Computed values

ScNiSi (Pnma) was studied in DFT-PBE, where its volume of the unit cell equals 179.5 Å³ and its number of atoms in the cell equals 12.
Within BEEF-vdW, C10H8N2 (P2_1/c) is found to have a unit cell volume (40 atoms) of 462.6 Å³.